Computed values

Ag1 As1 Ca1 O4 [Cmcm]
functional: r²SCAN
remark: without LO-TO splitting
highest phonon wavenumber at q = 0 (without LO–TO splitting): 855 cm^-1